| compound | symmetry | method | powder-averaged static d [pm/V] | largest static d for like polarisations [pm/V] |
|---|---|---|---|---|
| monoclinic LiCdBS₃ | Cc | r2SCAN, static, by perturbation theory | 12.33 | 22.71 |